Compound; Space group; Theory; Remark; Result
FeHfBr6; C2/c; r2SCAN+U+rVV10; -; "EFG V_zz (Fe) 20.0 ×10²¹ V/m²; Fe-site field-gradient asymmetry parameter 0.09; EFG V_zz (Hf) 1.62 ×10²¹ V/m²; Hf-site field-gradient asymmetry parameter 0.50; Hf quadrupolar coupling constant C_Q (absolute value) 132 MHz; highest-frequency Hf NQR line 27.5 MHz"
rutile-structured GeO2(110) with a TiAl(101) overlayer; -; r2SCAN+rVV10; this method failed its lab check; "interfacial work of separation 2.20 J/m^2; min(W_sep, 2γ_metal) 2.20 J/m^2; Young–Dupré contact angle 86 °"